Experimental results

As measured, Cu (rough value) is found to have a Sommerfeld coefficient of 0.669 mJ/(mol K²).

As measured, NpBe13 is found to have a Sommerfeld coefficient of 900 mJ/(mol K²).